First-principles data

* V5CuO12 in C2, monoclinic: r²SCAN+U conventional cell volume 475.9 Å³, number of atoms in the cell 36, volume per atom 13.22 Å³
* InMnV in I4mm, tetragonal: r²SCAN cell volume (Z = 2) 87.71 Å³, volume per atom 14.62 Å³
* In2Ga4AlAuSb8 in Cm: GGA-PBE unit cell volume 1012 Å³, number of formula units Z 2, volume per atom 31.61 Å³
* ZnMg3O4 in P-43m, cubic: DFT-LDA cell volume V 91.51 Å³, number of formula units Z 1
* Ga4Y2La in Immm, orthorhombic: r²SCAN unit-cell volume (14 atoms) 335.3 Å³
* TiCr2Ag2Se6 in P-31m, trigonal: r²SCAN unit cell volume (Z = 1) 232.3 Å³
* Ga3Al2InN3P3 in P31m: GGA-PBEsol cell volume (12 atoms) 189.7 Å³
* Sr4P2BrI in R-3m, rhombohedral: r²SCAN+SOC unit cell volume (hexagonal axes) 800.8 Å³, number of formula units Z 3, volume per atom 33.37 Å³
* CaLaZnCu in P3m1: GGA-PBEsol unit cell volume (4 atoms) 101.3 Å³
* TaScO4 in Cmmm, orthorhombic: SG4 volume of the unit cell 142.1 Å³, number of atoms in the cell 12
* KSbS2 in P2/c: r²SCAN+rVV10 conventional cell volume 454.7 Å³, number of atoms in the cell 16
* BaSrAg6In in P3m1: r²SCAN unit cell volume (Z = 1) 216.7 Å³
* ErCuS2 in Pnma: r²SCAN conventional cell volume (Z = 4) 322.6 Å³
* Al2Ca3As4 in C2/c, monoclinic: r²SCAN+rVV10 cell volume (Z = 4) 860.8 Å³, volume per atom 23.91 Å³
* Al3Ru2Ta3 in Pmm2, orthorhombic: PET-OMat-S (machine-learned potential) cell volume V 126.7 Å³, number of atoms in the cell 8, volume per atom 15.84 Å³
* Sn12In17 in I-43m, cubic: r²SCAN unit-cell volume (Z = 2) 1600 Å³, volume per atom 27.58 Å³